DFT results

- PbYb in P4/mmm, tetragonal: r²SCAN density 11.15 g/cm³, energy above competing phases -18 meV/atom, cohesive energy 3.06 eV/atom, states at Fermi level 0.65 per eV per atom